Calculated properties

We ran r2SCAN on Pd4Ca5 (C2/m, #12) and found that its width of the hyperbolic frequency range is 0.00 eV and its average interband ε₂ between 800 and 2500 nm is 32.

When interstitial C in WO3 (P21/c) is calculated with DD-RSH-CAM, the charge-state transition level (3+/4+) referenced to the VBM is 2.86 eV and the charge-state transition level (3+/4+) under the CBM is 1.13 eV.

We ran r2SCAN+U on HfMnO3 (R-3, #148) and found that its convex hull distance ΔE_hull is 31 meV per atom, its mass density is 7.66 g/cm³ and its energy of formation including the spin-orbit interaction is -3.095 eV per atom.

When HgCs2F4 (I4/mmm, #139) is calculated with r2SCAN, the Cs phonon band center is 59 1/cm, the Hg phonon band center is 96 1/cm and the F phonon band center is 177 1/cm.